r2SCAN+rVV10 shifted to the HSE06 gap gives AuRb₃Cs₂P₂ (P6₃/mmc, hexagonal) a calculated absorption onset energy minus bandgap of 0.61 eV, a lowest photon energy with direct absorption coefficient α_dir ≥ 10 μm⁻¹ of 1.71 eV, a direct absorption coefficient at 589 nm of 21 per μm and an ideal solar cell efficiency η (thickness L = 0.5 μm, direct absorption) of 17.1 %.

r2SCAN+rVV10 predicts that the Mo₄Nb (100) surface (I4/m, tetragonal) (3.5 Å film) has an electron work function of 4.32 eV.

r2SCAN+rVV10 predicts that a freestanding sheet of NbO₂I (Pnma, orthorhombic) (2 layers) has a cleaving energy of 0.25 J/m2.

spin-polarised G₀W₀@r2SCAN (with PBEsol+U's spin-orbit coupling added) predicts that VSr₂O₄ (I4/mmm, tetragonal) (start: r²SCAN) has a CBM exchange splitting Δex (G₀W₀/r²SCAN + SOC) of 0.00 eV and an E(lowest empty d) − E_CBM (G₀W₀/r²SCAN + SOC) of 0.00 eV.